{"formula": "VO(S2O7)(SO4)", "sg": "P-1, triclinic", "xc": "r²SCAN+rVV10", "μ0M [T]": 0.058}
{"formula": "V2NiRh5", "sg": "I4/mmm, tetragonal", "xc": "r2SCAN meta-GGA", "μ0M [T]": 0.081, "Fermi-level spin polarization [%]": 1}
{"formula": "K2AgPuCl8", "sg": "P2/m, monoclinic", "xc": "r²SCAN+rVV10", "μ0M [T]": 0.097}
{"formula": "Na2TlPuI6", "sg": "R3, rhombohedral", "xc": "r²SCAN+U", "μ0M [T]": 0.14}
{"formula": "PuPO", "sg": "Cmcm, orthorhombic", "xc": "r2SCAN meta-GGA", "μ0M [T]": 1.11, "Fermi-level spin polarization [%]": 83}
{"formula": "K18Ni10Sn11O40", "sg": "P1, triclinic", "xc": "r²SCAN+U", "remark": "the magnetic order is undecided", "μ0M [T]": 0.04, "energy of the lowest non-ferromagnetic order relative to the ferromagnetic state [meV per magnetic atom]": 0.0}
{"formula": "La2CrNpS6", "sg": "P21/c", "xc": "r2SCAN meta-GGA", "μ0M [T]": 0.35}
{"formula": "Ag2NiMnO4", "sg": "P2/m", "xc": "r²SCAN+U", "μ0M [T]": 0.00, "energy of the lowest non-ferromagnetic order relative to the ferromagnetic state [meV per magnetic atom]": -24}
{"formula": "Ba2MnCrO6", "sg": "C2/m, monoclinic", "xc": "r²SCAN+U", "μ0M [T]": 0.085}
{"formula": "V6O7F5", "sg": "Pm", "xc": "r²SCAN+U", "μ0M [T]": 0.66, "Fermi-level spin polarization [%]": 100}
{"formula": "KLiNbBr6", "sg": "C2/c, monoclinic", "xc": "r²SCAN+rVV10", "μ0M [T]": 0.041}
{"formula": "Cs2TaI2Br4", "sg": "I4/mmm, tetragonal", "xc": "r²SCAN+rVV10", "μ0M [T]": 0.035}
{"formula": "Cr2VTe4", "sg": "C2/m", "xc": "r2SCAN meta-GGA", "μ0M [T]": 0.60, "Fermi-level spin polarization [%]": 98}
{"formula": "La3Cu", "sg": "Pnma", "xc": "r2SCAN meta-GGA", "μ0M [T]": 0.051, "Fermi-level spin polarization [%]": 8}
{"formula": "Co2Ni", "sg": "P-3m1", "xc": "r2SCAN meta-GGA", "μ0M [T]": 1.57, "Fermi-level spin polarization [%]": -68}
{"formula": "SrEu2I6", "sg": "P-31m", "xc": "r²SCAN+rVV10", "μ0M [T]": 0.40}
{"formula": "AgMnTe2", "sg": "R-3m, rhombohedral", "xc": "r2SCAN meta-GGA", "μ0M [T]": 0.48, "Fermi-level spin polarization [%]": 87}
{"formula": "Sr5Ga2", "sg": "C2/c", "xc": "r2SCAN meta-GGA", "μ0M [T]": 0.001, "Fermi-level spin polarization [%]": -94}
{"formula": "CoRhAs", "sg": "Pnma", "xc": "r2SCAN meta-GGA", "μ0M [T]": 0.25, "Fermi-level spin polarization [%]": -48}
{"formula": "La2Sc4Si3O2", "sg": "I4/mmm, tetragonal", "xc": "r2SCAN meta-GGA", "μ0M [T]": 0.079, "Fermi-level spin polarization [%]": 7}
{"formula": "HfMn3B2", "sg": "P6/mmm", "xc": "r2SCAN meta-GGA", "μ0M [T]": 1.00, "Fermi-level spin polarization [%]": -37}
{"formula": "Na4LiCe3Se8", "sg": "R-3m", "xc": "r²SCAN+rVV10", "μ0M [T]": 0.028, "Fermi-level spin polarization [%]": 100}
{"formula": "LiNpS2", "sg": "I4_1/amd, tetragonal", "xc": "r2SCAN meta-GGA", "μ0M [T]": 0.53}
{"formula": "K2CrAs2", "sg": "Ibam, orthorhombic", "xc": "r²SCAN+rVV10", "μ0M [T]": 0.16, "Fermi-level spin polarization [%]": 100}